O₄ScVZn in C2/m by r2SCAN+U => mean Bader charge (Zn) 1.34 e, mean Bader charge (Sc) 2.07 e, mean Bader charge (V) 1.93 e, mean Bader charge (O) -1.33 e
RbMnSbSe3 in Cmc21 by r2SCAN+rVV10 => mean Bader charge (Rb) 0.81 e, mean Bader charge (Mn) 1.06 e, mean Bader charge (Sb) 1.02 e, mean Bader charge (Se) -0.96 e